Simulation summary

| compound | symmetry | theory | remark | total magnetization per formula unit [μ_B] |
|---|---|---|---|---|
| cubic Sr2MnFeO6 | Fm-3m | r2SCAN+U | - | 7.45 |
| orthorhombic TiPt3Al2 | Pmmm | r2SCAN meta-GGA | - | 0.00 |
| orthorhombic MoTlO4 | Cmmm | r2SCAN meta-GGA | another spin order may be lower | 1.00 |
| barium monoferrite (BaFe2S4) | - | r2SCAN meta-GGA | - | 0.00 |
| CsMnBr3 | Pm-3m | r2SCAN+U+rVV10 | - | 0.00 |
| tetragonal MnCu2Sn | I4/mmm | OFR2 | not the ground state | 0.00 |
| tetragonal LiZr2ON2 | I4/mmm | r2SCAN meta-GGA | - | 0.00 |
| antiperovskite Mn3GaC | Pm-3m | DFT (PBEsol) | other calculations of this phase find no net moment | 3.98 |
| tetragonal CuPS3 | P42/mnm | r2SCAN+rVV10 | - | 0.00 |
| NASICON-type silver titanium phosphate | - | r2SCAN+rVV10 | - | 0.00 |
| double perovskite Y2CoMnO6 | - | AM05 | other calculations of this phase find no net moment | 6.0 |
| orthorhombic Cr2OTeCl2 | Pmm2 | LDA+U | another spin order may be lower | 6.60 |
| SrCaP2 | P-62m | HSE06 hybrid DFT | - | 0.00 |
| orthorhombic FeI4 | Cmmm | HSE06 hybrid DFT | - | 0.00 |
| monoclinic NpAsSe | P21/m | r2SCAN meta-GGA | - | 0.00 |
| Rb2TeO3 | P-3 | r2SCAN meta-GGA | - | 0.00 |
| RbAgCdTe2 | I-4m2 | HSE06+D3 | - | 0.00 |
| monoclinic HfTiAu2 | C2/m | DFT (PBEsol) | another spin order may be lower | 1.06 |
| monoclinic B3ON2H | Cm | r2SCAN+rVV10 | - | 0.00 |
| rhombohedral Na3Cr3SiS8 | R-3m | r2SCAN meta-GGA | - | 0.00 |
| CsCoB3F12 | Cm | PBE+U | another spin order may be lower | 2.99 |
| orthorhombic FeOCl·2H2O | Pmmn | r2SCAN+U+rVV10 | - | 0.00 |
| Fe5Ni | P4/mmm | r2SCAN+rVV10 | not the ground state | 14.44 |
| Ti2TaC3 | C2/c | r2SCAN meta-GGA | - | 0.00 |